First-principles data

Within r2SCAN, CeNpS3 (space group Pnma, #62) is found to have a theoretical direct band gap of 0.26 eV. Within HSE06, TaVO5 (space group P21/c) is found to have a theoretical direct band gap of 3.62 eV, a theoretical E_gap with SO coupling of 3.61 eV and a theoretical smallest same-k valence-to-conduction gap with SOC of 3.61 eV.